spinel CdCr2O4 (Fd-3m) by revPBE → spin moment of Cr 2.42 μB